First-principles data

DFT (r2SCAN) gives Sr2NiIr3Sn4 in P-4m2, No. 115 a 3d orbital population per Ni atom (occupied states) of 9.0, a centre of gravity of the occupied Ni 3d states with respect to the Fermi energy of -1.61 eV, a 5d orbital population per Ir atom (occupied states) of 8.3, a centre of gravity of the occupied Ir 5d states with respect to the Fermi energy of -2.51 eV, a 5s orbital population per Sn atom (occupied states) of 1.5 and a centre of gravity of the occupied Sn 5s states with respect to the Fermi energy of -7.95 eV.

DFT (r2SCAN) gives Li2HgCl4 in I-42m, No. 121 (pressure: 0.5 GPa) a length of lattice vector a of 5.464 Å, a lattice constant c of 11.23 Å, a ρ_calc of 3.530 g cm⁻³, a mean nearest-neighbour (NN) spacing of 2.374 Å and an avg. NN distance at the Cl site (3 neighbors) of 2.406 Å.

PBEsol+DMFT predicts that RuAsO4 in I4_1md, No. 109 has a largest long-lived d-shell local moment in the paramagnetic state of 0.869 μ_B and a largest instantaneous d-electron local moment of 1.438 μ_B.

DFT (r2SCAN) predicts that YIrO4 in P2_1/c, No. 14 has a hole effective mass m_h* at 2° from [001] of 1.2 m0, a hole effective mass along the b axis of 5.0 m0 and a hole mass 2° off the bc-plane normal of 5.5 m0.

r2SCAN+U gives a Ba6Ni5O15(01-12) slab in R32, No. 155 (top layer O, then Ni, from the bulk band edges) a CBM depth below vacuum of 3.2 eV.

DFT (r2SCAN) gives the 119Sn Mössbauer spectrum of YAgSnSe3 in Cmcm a δ(Sn) relative to CaSnO3 or SnO2 of 3.95 mm/s, a Mössbauer quadrupole splitting of tin of -0.56 mm/s, a principal component of the electric field gradient at the tin site of 6.67 ×10²¹ V/m² and a quadrupole asymmetry parameter for tin of 0.36.

DFT (r2SCAN) predicts that TiCoPtAl in I-4m2, No. 119 has a wavenumber of the lowest-lying optical phonon at the Brillouin zone centre (negative if imaginary) of 118.8 1/cm.

DFT (r2SCAN) gives ScAg2 in Cmcm, No. 63 a V/N of 19 Å³/atom.

DFT (r2SCAN) predicts that AgPtIrO6 in P-31c, No. 163 has a closest Ir–O contact distance of 1.93 Å, a closest Pt–O contact distance of 1.99 Å and a closest Ag–O contact distance of 2.30 Å.

HSE06 + spin-orbit coupling gives the In0.75Ga0.25Sb/In0.875Al0.125Sb interface, strained to InSb (001) (remark: a layer has next to no gap) an electron barrier from the first layer into the second layer of 0.230 eV, a hole barrier from the first layer into the second layer of 0.090 eV, a calculated energy gap of the first layer of -0.086 eV and a calculated energy gap of the second layer of 0.234 eV.

DFT (r2SCAN) gives Ca2AsPO7 in Cm, No. 8 a largest linear electro-optic coefficient of 1.24 pm/V, a largest EO figure of merit n³r of 5.66 pm/V and a max. EO figure of merit n³r/ε_r (ε_r parallel to the field) of 0.69 pm/V.

DFT (PBEsol) predicts that BaNiPF in P4/nmm, No. 129 ((001) in-plane biaxial strain of +1.6%, no out-of-plane cell relaxation) has a near-Fermi-level density of states (DOS, window half-width ≈ 0.2 eV) of 0.407 states/eV per atom, a strain energy of 4.985 meV/atom and a ⟨σ_∥⟩ (tension positive) of 2.479 GPa.